NpNi5 [P6/mmm] by the free ion's multiplets -> theoretical free-ion effective moment per f ion at 300 K 3.8 μ_B
GdFeSi [P4/nmm] by the free ion's multiplets -> theoretical free-ion effective moment per f ion at 300 K 7.9 μ_B
UNi2P2 [I4/mmm] by the free ion's multiplets -> theoretical free-ion effective moment per f ion at 300 K 3.7 μ_B
SmCd2Ga2 [Pmma] by the free ion's multiplets -> theoretical free-ion effective moment per f ion at 300 K 1.6 μ_B